Computed values

Task: estimate the LDA result for HgS (mercury sulfide) (space group No. 136).
Answer: unit cell volume 207.2 Å³ and number of atoms in the cell 8

Q: What does r2SCAN+rVV10 give for La2IrGa intermetallic (space group No. 38)?
A: The cell volume is 203.1 Å³, the number of atoms in the cell is 8 and the volume per atom is 25.39 Å³.

Q: What does HSE06 give for Ta5Fe (space group P4/mmm)?
A: The volume of the unit cell is 102.8 Å³ and the number of formula units Z is 1.

Task: estimate the SevenNet-l3i5 (machine-learned potential) result for TaRh2Cu (space group Fm-3m).
Answer: conventional cell volume 233.1 Å³ and number of atoms in the cell 16

Task: estimate the r2SCAN result for CaBiSbO4 (space group C2/m).
Answer: volume of the unit cell (Z = 4) 470.2 Å³

Task: estimate the PET-OMat-S (machine-learned potential) result for MgTe (magnesium telluride) (space group No. 225).
Answer: unit-cell volume 213.0 Å³ and number of formula units Z 4

Q: What does PET-OMat-S (machine-learned potential) give for A15 Mo3Si?
A: The cell volume V is 117.9 Å³ and the number of formula units Z is 2.

Task: estimate the PET-OMat-S (machine-learned potential) result for FePTe (space group No. 14).
Answer: unit-cell volume (Z = 4) 200.6 Å³

Task: estimate the PET-OMat-S (machine-learned potential) result for TaWCo4 intermetallic (space group No. 186).
Answer: volume of the unit cell 147.9 Å³, number of atoms in the cell 12 and volume per atom 12.32 Å³

Task: estimate the rigid-ion Morse (force field) result for CaZnSi2O6 clinopyroxene.
Answer: unit cell volume (Z = 4) 444.8 Å³ and volume per atom 11.12 Å³

Q: What does r2SCAN+SOC give for K2PbBiSb (potassium lead bismuth antimonide) (space group No. 46)?
A: The cell volume V (20 atoms) is 860.0 Å³.

Q: What does PBEsol give for Li3InAl2Te6 (lithium indium aluminum telluride) (space group No. 82)?
A: The conventional cell volume (Z = 4) is 1461 Å³.

Task: estimate the r2SCAN result for SrGa6 intermetallic (space group No. 123).
Answer: volume of the unit cell (Z = 1) 145.8 Å³

Task: estimate the rev-vdW-DF2 result for α-SnSe.
Answer: volume of the conventional unit cell (8 atoms) 219.0 Å³

Q: What does PBE+D4 give for Li3PSe3S (space group No. 8)?
A: The unit cell volume is 343.3 Å³ and the number of atoms in the cell is 16.

Task: estimate the SevenNet-0 (machine-learned potential) result for Ta3Nb2C5 (tantalum niobium carbide) (space group No. 12).
Answer: unit cell volume 226.6 Å³ and number of formula units Z 2

Q: What does GFN1-xTB (tight binding) give for CSi7 (space group I-42m)?
A: The conventional cell volume is 299.6 Å³ and the number of atoms in the cell is 16.

Q: What does PBE give for GeBi2S2Te2 (space group I-4m2)?
A: The conventional cell volume is 401.8 Å³ and the number of atoms in the cell is 14.

Task: estimate the r2SCAN result for Sn6S2SeTe3 (space group No. 12).
Answer: volume of the conventional unit cell (Z = 2) 686.7 Å³

Task: estimate the r2SCAN result for VAu7 intermetallic (space group No. 225).
Answer: unit cell volume (Z = 4) 555.5 Å³

Q: What does r2SCAN+rVV10 give for Ba4As2O (space group No. 11)?
A: The unit cell volume is 478.0 Å³ and the number of atoms in the cell is 14.

Task: estimate the r2SCAN result for KHg2 intermetallic (space group No. 74).
Answer: conventional cell volume (12 atoms) 380.8 Å³ and volume per atom 31.73 Å³

Task: estimate the PET-MAD-S 1.6 (machine-learned potential) result for HfZrN2 (hafnium zirconium nitride) (space group No. 194).
Answer: unit cell volume 95.42 Å³ and number of formula units Z 2

Q: What does PET-OMat-S (machine-learned potential) give for ZrAu intermetallic (space group No. 221)?
A: The volume of the unit cell (2 atoms) is 40.36 Å³.

Q: What does MACE-MPA-0 (machine-learned potential) give for ZrRu4Al3 (space group P4/mmm)?
A: The unit cell volume (Z = 1) is 118.1 Å³.

Task: estimate the r2SCAN+U result for NaFe5O8 (sodium iron oxide) (space group No. 166).
Answer: cell volume V (hexagonal axes, Z = 3) 451.9 Å³ and volume per atom 10.76 Å³

Task: estimate the r2SCAN result for CaPd2P (calcium palladium phosphide) (space group No. 62).
Answer: conventional cell volume (Z = 4) 276.3 Å³ and volume per atom 17.27 Å³

Q: What does PBE give for SiZrO4 (space group I-4m2)?
A: The conventional cell volume (Z = 2) is 140.3 Å³.

Task: estimate the PET-OMAD-S (machine-learned potential) result for In2Al2NSb3 (space group No. 156).
Answer: cell volume V (Z = 1) 213.2 Å³

Q: What does PBE give for SrSc2PbO6 (strontium scandium lead oxide) (space group No. 155)?
A: The unit cell volume (hexagonal axes, Z = 3) is 408.3 Å³.

Q: What does PET-OMAD-S (machine-learned potential) give for Rh3Al5 intermetallic (space group No. 42)?
A: The cell volume is 453.3 Å³ and the number of atoms in the cell is 32.

Task: estimate the r2SCAN result for K5Sb4 (space group C2/m).
Answer: volume of the unit cell (Z = 2) 717.3 Å³